Q: What does DFT (LDA) give for rhombohedral CaCN2 [R-3m, no. 166] (on the lattice of CdCN2)?
A: The lowest q = 0 optical phonon frequency ν_opt (minus sign if imaginary) is 297.0 1/cm.